DFT results

We ran G0W0 from HSE06 on Na₄CdO₃ (space group P2₁/c) and found that its lowest direct HSE06+G0W0 bandgap is 3.83 eV and its Eg^dir − Eg (HSE06+G0W0) is 0.00 eV.
We ran G0W0 from HSE06 on Ag₂₄OS₇F₈ (space group R3) (start: HSE06) and found that its lowest direct HSE06+G0W0 bandgap is 1.56 eV and its Eg^dir − Eg (HSE06+G0W0) is 0.17 eV.